| Formula | Space group | Functional | Result |
|---|---|---|---|
| Ni2O5ZnZr | Pc | r²SCAN+U | unit cell volume 756.7 Å³; number of formula units Z 8 |
| MnP-type rhodium monosilicide | - | PBEsol | cell volume V 107.9 Å³; number of atoms in the cell 8 |